Simulation summary

We ran DFT-r2SCAN on YbPtInGa [Pnma] and found that its magnetic moment per formula unit is 0.00 μB.

We ran DFT-r2SCAN on KGeBr3 [P213] and found that its magnetic moment per formula unit is 0.00 μB.